Computed values

At the G0W0@r²SCAN level, Au2BaBi2 (I4/mmm) shows a G0W0 electron lifetime at 2 eV of 17.3 fs, an inelastic mean free path (IMFP) of 2 eV electrons from G₀W₀ of 11.6 nm, an inelastic mean free path (IMFP) of 5 eV electrons from G₀W₀ of 1.7 nm, a G0W0 hole lifetime at 2 eV of 6.7 fs and an inelastic mean free path (IMFP) of 2 eV holes from G₀W₀ of 3.8 nm.
At the G0W0@r²SCAN level, ReB2-type WB2 (P63/mmc) shows a G0W0 electron lifetime at 2 eV of 13.5 fs, an inelastic mean free path (IMFP) of 2 eV electrons from G₀W₀ of 10.9 nm, an inelastic mean free path (IMFP) of 5 eV electrons from G₀W₀ of 1.9 nm, a G0W0 hole lifetime at 2 eV of 11.8 fs and an inelastic mean free path (IMFP) of 2 eV holes from G₀W₀ of 5.6 nm.
At the G0W0@r²SCAN level, Ga3Y2 (Cmcm) shows a G0W0 electron lifetime at 2 eV of 6.2 fs, an inelastic mean free path (IMFP) of 2 eV electrons from G₀W₀ of 2.7 nm, an inelastic mean free path (IMFP) of 5 eV electrons from G₀W₀ of 0.7 nm, a G0W0 hole lifetime at 2 eV of 3.2 fs and an inelastic mean free path (IMFP) of 2 eV holes from G₀W₀ of 1.4 nm.
At the G0W0@r²SCAN level, AuCd2Hg (I4/mmm) shows a G0W0 electron lifetime at 2 eV of 16.7 fs, an inelastic mean free path (IMFP) of 2 eV electrons from G₀W₀ of 22.9 nm, an inelastic mean free path (IMFP) of 5 eV electrons from G₀W₀ of 5.0 nm, a G0W0 hole lifetime at 2 eV of 10.9 fs and an inelastic mean free path (IMFP) of 2 eV holes from G₀W₀ of 14.1 nm.
At the G0W0@r²SCAN level, Rh2Si (Fm-3m) shows a G0W0 electron lifetime at 2 eV of 8.2 fs, an inelastic mean free path (IMFP) of 2 eV electrons from G₀W₀ of 6.5 nm, an inelastic mean free path (IMFP) of 5 eV electrons from G₀W₀ of 2.4 nm, a G0W0 hole lifetime at 2 eV of 3.0 fs and an inelastic mean free path (IMFP) of 2 eV holes from G₀W₀ of 1.0 nm.
At the G0W0@r²SCAN level, Sc2MgN (P63/mmc) shows a G0W0 electron lifetime at 2 eV of 3.3 fs, an inelastic mean free path (IMFP) of 2 eV electrons from G₀W₀ of 0.8 nm, an inelastic mean free path (IMFP) of 5 eV electrons from G₀W₀ of 0.2 nm, a G0W0 hole lifetime at 2 eV of 2.4 fs and an inelastic mean free path (IMFP) of 2 eV holes from G₀W₀ of 1.51 nm.
According to G0W0@r²SCAN, C2HfLu (R-3m) has a G0W0 electron lifetime at 2 eV of 9.1 fs, an inelastic mean free path (IMFP) of 2 eV electrons from G₀W₀ of 8.5 nm, an inelastic mean free path (IMFP) of 5 eV electrons from G₀W₀ of 2.5 nm, a G0W0 hole lifetime at 2 eV of 2.6 fs and an inelastic mean free path (IMFP) of 2 eV holes from G₀W₀ of 0.7 nm.
According to G0W0@r²SCAN, ordered Ga0.2Al0.8 (I4/m) has a G0W0 electron lifetime at 2 eV of 12.2 fs, an inelastic mean free path (IMFP) of 2 eV electrons from G₀W₀ of 18.3 nm, an inelastic mean free path (IMFP) of 5 eV electrons from G₀W₀ of 4.4 nm, a G0W0 hole lifetime at 2 eV of 11.3 fs and an inelastic mean free path (IMFP) of 2 eV holes from G₀W₀ of 15.6 nm.
At the G0W0@r²SCAN level, In3S2Se2 (C2/m) shows a G0W0 electron lifetime at 2 eV of 4.2 fs, an inelastic mean free path (IMFP) of 2 eV electrons from G₀W₀ of 1.8 nm, an inelastic mean free path (IMFP) of 5 eV electrons from G₀W₀ of 1.2 nm, a G0W0 hole lifetime at 2 eV of 11.2 fs and an inelastic mean free path (IMFP) of 2 eV holes from G₀W₀ of 3.5 nm.
At the G0W0@r²SCAN level, Ag3Au3In (Cm) (start: r²SCAN) shows a G0W0 electron lifetime at 2 eV of 16.2 fs, an inelastic mean free path (IMFP) of 2 eV electrons from G₀W₀ of 16.6 nm, a G0W0 hole lifetime at 2 eV of 16.3 fs, an inelastic mean free path (IMFP) of 2 eV holes from G₀W₀ of 13.2 nm and an inelastic mean free path (IMFP) of 5 eV electrons from G₀W₀ of 4.2 nm.
At the G0W0@r²SCAN level, HgS2Ti (P63/mmc) (start: r²SCAN) shows a G0W0 electron lifetime at 2 eV of 2.6 fs, an inelastic mean free path (IMFP) of 2 eV electrons from G₀W₀ of 0.5 nm, a G0W0 hole lifetime at 2 eV of 6.1 fs, an inelastic mean free path (IMFP) of 2 eV holes from G₀W₀ of 2.9 nm and an inelastic mean free path (IMFP) of 5 eV electrons from G₀W₀ of 1.5 nm.